{"compound": "trigonal IrTiBaO6", "space_group": "P312, No. 149", "method": "r²SCAN shifted to the HSE06 gap", "refractive index at long wavelengths": 2.32, "electronic permittivity": 5.38, "refractive index at 589 nm": 2.74, "birefringence at long wavelengths": 0.274, "birefringence at 589 nm": 0.716, "onset of direct absorption at 1 per μm [eV]": 2.09}
{"compound": "tetragonal BeCdBr4", "space_group": "P-42c, No. 112", "method": "r²SCAN+rVV10 shifted to the HSE06 gap", "refractive index at long wavelengths": 1.85, "electronic permittivity": 3.43, "refractive index at 589 nm": 1.89, "birefringence at long wavelengths": 0.010, "birefringence at 589 nm": 0.009, "Abbe number": 29}